Simulation summary

Ru3Pt [Imm2]
functional: DFT-r2SCAN
volume of the unit cell: 111.4 Å³
number of formula units Z: 2

LiMg2Hf4B12H [R3m]
functional: DFT-r2SCAN
unit cell volume (hexagonal axes, 60 atoms): 595.8 Å³
volume per atom: 9.930 Å³

SrNiPtGa2 [P4/nmm]
functional: DFT-r2SCAN
cell volume: 187.5 Å³
number of formula units Z: 2
volume per atom: 18.75 Å³

orthorhombic IrNi2Y6 [Immm]
functional: DFT-r2SCAN
volume of the unit cell (36 atoms): 852.8 Å³